CoFeAm₂O₆ (cobalt iron americium oxide) in P2₁/c, No. 14 / r2SCAN+U / size of the spin moment per iron atom with spin-orbit interaction included: 3.87 μ_B / size of the spin moment per americium atom with spin-orbit interaction included: 5.22 μ_B / net μ_spin (SOC): 6.69 μB per formula unit
BaSrMgSi₂O₇ in P2₁, No. 4, Eu-on-Sr substitution (Eu_Sr) / r2SCAN with HSE06 band edges / (+1/0) thermodynamic transition level above the valence band edge: 3.16 eV / (+1/0) thermodynamic transition level below the conduction band edge: 3.14 eV
Ba4Th3PuN8 in R-3m / r2SCAN meta-GGA / Vzz at the Th nucleus: 44.3 ×10²¹ V/m² / EFG asymmetry (Th): 0.09 / magnitude of e²qQ/h at the Th site: 3330 MHz / frequency of the uppermost Th NQR line: 997 MHz
V(110) on LaAlO3(11−20) (rhombohedral perovskite structure) / r2SCAN+rVV10 with HSE06 band edges / electron injection barrier: 1.21 eV
Ba₃P₂Se₈ in P2₁/c, No. 14, As-on-Se substitution (As_Se), 4e Wyckoff site, (x, y, z) = (0.12, 0.55, 0.15) / r2SCAN+rVV10 with HSE06 band edges / zero-phonon line for electron capture in charge state 0: 1.16 eV / relaxation energy E_rel (electron capture, initial charge 0): 0.42 eV / average phonon energy for electron capture in charge state 0: 23 meV / Huang–Rhys factor (lower bound) for electron capture in the 0 charge state: 18.5 / classical electron capture barrier ΔEb (initial charge 0): 0.32 eV / luminescence peak if a centre of charge 0 captures an electron radiatively: 0.74 eV
SrBiBS4 in C2/m / r2SCAN + SOC / magnitude of the valence-band spin splitting: 0.00 meV / valence-band spin-splitting constant: 0.00 eV Å / magnitude of the conduction-band spin splitting: 0.00 meV / linear spin-splitting coefficient of the conduction band: 0.00 eV Å
C₆H₁₀Cl₂CuN₁₄ in P2₁/c, No. 14 / r2SCAN+rVV10 / magnetic moment: 0.0 Bohr magnetons per atom
LaGaTe2 in P21/m / HSE06+D3 / calculated smallest direct gap: 1.47 eV / calculated E_gap with SO coupling: 1.34 eV / volumetric mass density: 6.96 g/cc / energy above the lowest-energy combination of other phases: -19 meV/atom
HfTi₂N₂ (hafnium titanium nitride) in Immm, No. 71, (103) face / r2SCAN meta-GGA (remark: on (103), O nearest to Ti, H to Hf) / H₂O dissociation barrier relative to the adsorbed molecule at the r2SCAN level: 0.30 eV / r2SCAN TS energy for H₂O dissociation relative to the gas-phase molecule and clean surface: -0.431 eV
half-Heusler zirconium nickel tin, Ga-on-Sn substitution (Ga_Sn), growth conditions most conducive to defect formation / r2SCAN with HSE06 band edges / midgap formation energy: 0.47 eV
β-Si3N4 in P63/m, Ga on Si's site / r2SCAN with HSE06 band edges (remark: further charges may be stable) / no. of unpaired e⁻ (charge 0): 1 / no. of unpaired e⁻ (charge -1): 0.00
Mn-Ni-Zn compound MnNi₆Zn in P6̄m2, No. 187 / PBEsol+DMFT / largest local d moment surviving at long times in the paramagnet: 3.465 μ_B / max. instantaneous d moment: 3.641 μ_B
Sr-Ag-Au-Al compound Sr₂Ag₂Au₄Al in I4/mmm, No. 139 / r2SCAN meta-GGA / mean Bader effective charge QB of Sr: 1.45 e / mean Bader effective charge QB of Ag: -0.39 e / mean Bader effective charge QB of Au: -0.98 e / mean Bader effective charge QB of Al: 1.80 e
Ge–Te–Se glass (5 at.% Ge, 66 at.% Te and 29 at.% Se) / r2SCAN+rVV10 (remark: a learned potential made the glass; this method failed its lab check; its conductivities tend to be low) / AF thermal conductivity at 100 K: 0.130 W/m-K / AF thermal conductivity at 150 K: 0.135 W/m-K / AF thermal conductivity at 200 K: 0.136 W/m-K / AF thermal conductivity at 250 K: 0.137 W/m-K / AF thermal conductivity at 400 K: 0.138 W/m-K / AF thermal conductivity at 500 K: 0.138 W/m-K
CaPbMnCl₆ (calcium lead manganese chloride) in P3̄1c, No. 163 / r2SCAN+U+rVV10 / electron effective mass: 1.10 m0
Mn-Cu-Zn compound MnCu₄Zn₃ in R3̄m, No. 166 / r2SCAN meta-GGA / E_form: -0.1 eV per atom
Y-Sc-Zn compound YSc₂Zn₂ in P4/mbm, No. 127 / r2SCAN meta-GGA / ρλ figure of merit along the worst transport axis: 42.8 ×10⁻¹⁶ Ω m²
BiP₂O₇ in P2₁/c, No. 14 / r2SCAN meta-GGA / Bi 6s partial density of states at the Fermi level per eV per Bi atom: 0.46 / Bi 6p partial density of states at the Fermi level per eV per Bi atom: 0.013 / P 3p partial density of states at the Fermi level per eV per P atom: 0.018 / O 2p partial density of states at the Fermi level per eV per O atom: 0.19
Mn₂AlSi (manganese aluminum silicide) in Pmmm, No. 47 / r2SCAN meta-GGA / Mn 3d partial density of states at the Fermi level per eV per Mn atom: 0.55 / Al 3p partial density of states at the Fermi level per eV per Al atom: 0.11 / Si 3p partial density of states at the Fermi level per eV per Si atom: 0.094
BaMg₂Sb₂ (barium magnesium antimonide) in P3̄m1, No. 164, excess electron self-trapped as a small polaron / r2SCAN+rVV10 (remark: no self-trapped carrier was found) / polaron binding energy: 0.00 eV
davemaoite (calcium metasilicate) in Pm3̄m, No. 221, Sr-on-Ca substitution (Sr_Ca), x_Sr = 7.14% / HSE06 hybrid DFT / calculated largest gap near EF: 5.818 eV / calculated gap between the highest occupied and lowest unoccupied levels: 5.818 eV
La-Ag-Zn compound La₅AgZn₄ in P4/mmm, No. 123, (100) face, 5 La termination above AgZn₄ and, on the other side, AgZn₄ termination above 5 La / r2SCAN meta-GGA / γ_avg: 1.09 J/m² / half the trace of the mean surface stress tensor (tensile positive): 0.5 N/m
GaAs/AlAs on In0.4375Ga0.5625As(001) / HSE06 + SOC / CBO (AlAs − GaAs): 0.312 eV / VBO (GaAs − AlAs): 0.590 eV / calculated energy gap of GaAs: 0.806 eV / calculated energy gap of AlAs: 1.71 eV; vs experiment: the interface of GaAs with AlAs: conduction band offset 0.29 eV (AlAs's edge is the higher, 300 K), valence band offset 0.5 eV (in size)
Ti2AlC on GaSb(110) / r2SCAN meta-GGA / interfacial energy: -0.04 J/m²